DFT results

Within r2SCAN on a learned potential's paths, V_Ca migration in calcium borohydride borate (Ca₃(BH₄)₃(BO₃)) (Cmc2₁, No. 36) (ion charge: 2, path: the easiest that leads in all three directions) is found to have a migration energy for three-dimensional diffusion of 1.80 eV.

V_Sr migration in SrGeOSe₂ (P2₁2₁2₁, No. 19) (ion charge: 2, path: the easiest that leads in all three directions) was studied in r2SCAN on a learned potential's paths, where its migration energy for three-dimensional diffusion equals 1.69 eV.

V_Y migration in Y₂Mo₄O₁₅ (P2₁/c, No. 14) (ion charge: 3, path: the easiest that leads in all three directions) was studied in r2SCAN on a learned potential's paths (remark: The barrier in all three directions came out 0.31 eV below that of the easiest path, which can't be so. The two calculations each had a search of their own, and differ in their size corrections or in the hops that they took to DFT, so both are that unsure), where its migration energy for three-dimensional diffusion equals 2.45 eV.